Within AM05, orthorhombic AlTaZr4 (Amm2) (remark: doubtful: it includes the strain energy of another functional's geometry) is found to have an energy of mixing from Ta5Al and Zr5Al in the Cmmm structure of 58.75 meV/atom.